Dy2K3PmSe6 [No. 12] / r2SCAN+rVV10 / E(VB) − E(VB−1): 0.00 eV
CuMg2GaSe4 [I-42m] / HSEsol / computed band gap Eg: 2.2 eV
NiS8V4(001) surface [No. 12], outermost layer 2 S, subsurface V, from the bulk band edges / r2SCAN meta-GGA / surface ionization energy: 5.8 eV
vulcanite CuTe [No. 59] / vdW-DF2 / formation energy from the elements: 0.0 eV per atom [observed: formation enthalpy -6 kcal/mol, or -0.13 eV/atom (298 K)]
AtAuK2 [No. 11] / r2SCAN+rVV10 shifted to the HSE06 gap / zero-frequency electronic refractive index: 2.34 / electronic dielectric constant: 5.45 / real refractive index (589 nm): 2.75 / long-wavelength refractive-index anisotropy: 0.505 / Δn(589 nm): 1.243 / photon energy hν at the 1 per micron onset of direct absorption: 1.61 eV
NdMg2(100)/SnSe(010) [Cmcm] / r2SCAN+rVV10 / shortest film–substrate distance: 3.03 Å / interfacial dipole energy: -0.75 eV
Ni2Pu2Sn(100) surface [No. 127], 10.5-Å-thick slab / optPBE-vdW (remark: not the ground state) / work function: 3.2 eV
Al2B5N8Sc [No. 156] / HSE06+D3(BJ) / average DOS within approximately ±0.4 eV of the Fermi level: 0.066 states/eV per atom